Calculated properties

| crystal | symmetry | system | theory | remark | result |
|---|---|---|---|---|---|
| WNCl3 | P-1 | - | r2SCAN + spin-orbit coupling | - | magnitude of the valence-band spin splitting 0.00 meV; k-linear spin-splitting coefficient of the valence band 0.00 eV Å; conduction-band spin splitting 0.00 meV; spin-splitting coefficient α_CB 0.00 eV Å |
| Cs2AuCl (cesium gold chloride) | Cmcm, orthorhombic | under biaxial strain of +2.4% in the (001) plane, other dimensions fixed | DD-r2SCANH | - | theoretical smallest valence-to-conduction band gap at the same k-point 1.792 eV |
| NiCoMnMo4B7N7S8Cl6 | P-3, trigonal | - | HSE06 hybrid DFT | - | theoretical minimum vertical gap between the valence and conduction bands 1.85 eV |
| Ba2CoPtO6 (barium cobalt platinum oxide) | P-3m1, trigonal | - | r2SCAN+U | - | formation energy from the elements -1.87 eV per atom |
| C4H8Li2O8 | P-1 | - | r2SCAN+rVV10 | - | formation energy from the elements -1.15 eV per atom |
| SrPbHf2O6 (strontium lead hafnium oxide) | P4/mmm, tetragonal | - | SevenNet-0 (machine-learned potential) | - | C44 71.32 GPa; VRH Poisson's ratio 0.278; longitudinal sound speed in the polycrystalline material 5.709 km/s; polycrystalline shear wave velocity 3.168 km/s; Debye temperature from elastic constants 433.2 K |
| Co12Ni17 | I-43m | - | r2SCAN + spin-orbit coupling | - | orbital magnetic moment of cobalt with spins along the a axis 0.062 μ_B |
| intermetallic LaCu2Zn4 | I4/mmm, tetragonal | - | r2SCAN meta-GGA | - | main component V_zz of the EFG tensor at La -3.12 ×10²¹ V/m²; (V_xx − V_yy)/V_zz at the La site 0.00; La quadrupolar coupling constant C_Q (absolute value) 15.5 MHz; highest nuclear quadrupole resonance frequency of lanthanum 3.33 MHz; main component V_zz of the EFG tensor at Cu -1.83 ×10²¹ V/m²; (V_xx − V_yy)/V_zz at the Cu site 0.00 |
| Ta3MnAl2C (tantalum manganese aluminum carbide) | Fd-3m, cubic | - | r2SCAN + spin-orbit coupling | - | orbital magnetic moment of tantalum with spins along the a axis -0.007 μ_B; orbital magnetic moment of manganese with spins along the a axis 0.067 μ_B |
| SrCaTeSe | R3m, rhombohedral | - | r2SCAN + spin-orbit coupling | - | intrinsic conductivity normalised by the relaxation time τ at 900 K 9.1e-05 ×10¹⁸ per Ω m s |
| amorphous Zr0.44La0.22Al0.2Hf0.14O1.79 | - | - | r2SCAN+rVV10 | a learned potential made the glass; this method failed its lab check; its conductivities tend to be low | κ_AF(300 K) 0.860 W/m-K; thermal diffusivity a (T = 300 K) 0.361 mm²/s |
| gallium sesquioxide (Ga2O3) | C2/m, monoclinic | fluorine diffusing interstitially, β-phase, +1 charge state | HSE06 hybrid DFT | The lowest form's or the saddle's largest moves, in the smaller cell and then in HSE06, add up to over 0.8 Å, so HSE06's value is less sure; At the highest saddle the closed shell isn't the lowest electronic state | energy barrier for migration along [0 1 0] 1.94 eV |
| ScNi2RhB (scandium nickel rhodium boride) | P4/mmm, tetragonal | - | r2SCAN meta-GGA | - | C11 306 GPa; C12 126 GPa; C13 110 GPa; C33 377 GPa; C66 19.5 GPa |
| Ba2PtF6 | Cmce | - | r2SCAN shifted to the HSE06 gap | - | lowest photon energy with direct absorption coefficient α_dir ≥ 1 μm⁻¹ 4.80 eV; theoretical absorption edge offset above E_g 0.14 eV; lowest photon energy with direct absorption coefficient α_dir ≥ 10 μm⁻¹ 6.75 eV; absorption coefficient at 589 nm from direct transitions 0.00 per μm; maximum theoretical PV efficiency for a 0.5-micrometer-thick absorber (direct absorption only) 0.0 % |
| Ca2RhHfO6 (calcium rhodium hafnium oxide) | P2_1/c, monoclinic | - | r2SCAN meta-GGA | - | Ca phonon band center 201 cm-1; Rh phonon band center 269 cm-1; Hf phonon band center 155 cm-1; O phonon band center 407 cm-1 |
| intermetallic Sc2Pt3In2 | C2/m, monoclinic | - | r2SCAN meta-GGA | - | theoretical E_g (with SOC) 0.00 eV |